Computed values

r2SCAN predicts that SiAs (P6₃/mmc) has a total magnetic moment per formula unit of 0.00 μB.
r²SCAN+rVV10 predicts that Cs₂BeH₄ (C2/m) has a magnetic moment of 0.00 μB per formula unit.
HSE06 predicts that Zn2Be3Ge2Si3N10 (Pmc21) has a total magnetic moment of 0.00 μB per formula unit.
r2SCAN gives Mg₃B₂N₄ (P4₂/n) a net moment of 0.00 μB/formula unit.
r2SCAN predicts that Ta₂CoB₅ (Cmcm) has a total spin moment of 0.00 μB per formula unit.
HSE06 gives CrP₄ (Immm) (remark: doubtful: it relaxed to a cell whose proportions differ from the given one's by over 8%; another spin order may be lower) a net magnetic moment of 2.78 μB/formula unit.
r2SCAN predicts that PtSnSb (P213) has a magnetic moment of 0.00 μB per formula unit.
r2SCAN predicts that RuNbO₄ (Cmmm) has a net moment per formula unit of 1.09 μB.
optPBE-vdW gives Ti₆Mo₂Al₃Co (Cmmm) (remark: another spin order may be lower) a net magnetic moment of 0.60 μB per formula unit.
r2SCAN gives Ta₈W₁₁SnBi (P4mm) a magnetic moment per formula unit of 0.00 μB.
PBEsol gives SnReSe4 (C2/m) (remark: another spin order may be lower) a net magnetic moment of 1.28 μB per formula unit.
r2SCAN predicts that MnAu₃Zn₂ (P4/mmm) has a magnetic moment of 4.36 μB per formula unit.